Simulation summary

Fe1 Ga3 Ir4 La2 [P-4m2, no. 115] / PBEsol (remark: not the ground state) / magnetic moment: 3.33 μB per formula unit
Ce1 Rh3 [Pm-3m, no. 221] / vdW-DF3-opt2 / magnetic moment: 0.00 μB per formula unit
BaSrFe2O6 [Fm-3m] / LDA (remark: another spin order may be lower) / magnetic moment: 6.69 μB per formula unit
Al1 H4 K1 [I4_1/a, no. 88] / r2SCAN / magnetic moment: 0.00 μB per formula unit
PbFCl-type CeOBr / PBEsol / magnetic moment: 1.00 μB per formula unit
Br2 F2 Pb1 Sr1 [P4mm, no. 99] / r2SCAN / magnetic moment: 0.00 μB per formula unit
Co2 In1 Ta1 [P4/mmm, no. 123] / v2-sregTM (remark: another spin order may be lower) / magnetic moment: 2.04 μB per formula unit
Al4 Fe7 Ga1 [P-3m1, no. 164] / r2SCAN / magnetic moment: 15.48 μB per formula unit
Hf1 Ir2 Sn2 Ti1 [P-6, no. 174] / r2SCAN / magnetic moment: 0.00 μB per formula unit
Ga2 Ge1 Mg3 Yb3 [P-62m, no. 189] / r2SCAN / magnetic moment: 0.00 μB per formula unit
Mn1 N1 Ti3 [Pm-3m, no. 221] / r2SCAN / magnetic moment: 2.51 μB per formula unit
O5 Pu1 U1 [C2/c, no. 15] / r²SCAN+U / magnetic moment: 0.00 μB per formula unit
Fe8 Ge3 Mn4 Si1 [C2/m, no. 12] / r2SCAN (remark: the magnetic order is undecided) / magnetic moment: 0.00 μB per formula unit
As2 Hg1 [P-3m1, no. 164] / r²SCAN+D4 / magnetic moment: 0.00 μB per formula unit
Ni2 Pr1 Si2 [I4/mmm, no. 139] / PBE (remark: 4f moments left out) / magnetic moment: 0.00 μB per formula unit
Cd1 Co3 O12 V4 [Im-3, no. 204] / BEEF-vdW (remark: another spin order may be lower) / magnetic moment: 8.33 μB per formula unit
F8 K2 Pt1 [C2/m, no. 12] / r2SCAN / magnetic moment: 0.00 μB per formula unit
F6 Na1 Rh1 [R-3, no. 148] / BLYP (remark: other calculations of this phase find no net moment) / magnetic moment: 2.00 μB per formula unit
Ir4 La3 Sn4 [I-43m, no. 217] / r2SCAN / magnetic moment: 1.0 μB per formula unit
Mn3O4 [I41/amd] / BLYP (remark: in its own antiferromagnetic order) / magnetic moment: 0.00 μB per formula unit
Ge1 Nb2 [Pnma, no. 62] / r2SCAN / magnetic moment: 0.00 μB per formula unit
Co1 Si1 V1 [Pnma, no. 62] / r2SCAN / magnetic moment: 0.00 μB per formula unit
Ga3Fe5N [I4mm] / PBEsol (remark: another spin order may be lower) / magnetic moment: 3.18 μB per formula unit
Pd1 S1 Te1 [Pca2_1, no. 29] / r²SCAN+rVV10 / magnetic moment: 0.00 μB per formula unit